crystal; symmetry; functional; result
CuAu₂Zn₄; No. 166; DFT (r2SCAN); "states at the Fermi level per eV per atom of its element (Cu 3d) 0.084; states at the Fermi level per eV per atom of its element (Au 5d) 0.056; states at the Fermi level per eV per atom of its element (Zn 3d) 0.006"
BaAsS₂; No. 14; r2SCAN+rVV10; elastic constant (C46) 3.2 GPa